Simulation summary

We ran BEEF-vdW on Ag4Cd2InGa in Cmmm and found that its unit cell volume is 325.9 Å³ and its number of formula units Z is 2.

We ran DFT-r2SCAN on hexagonal epsilon-niobium(III) nitride and found that its unit cell volume is 86.08 Å³, its number of formula units Z is 4 and its volume per atom is 10.76 Å³.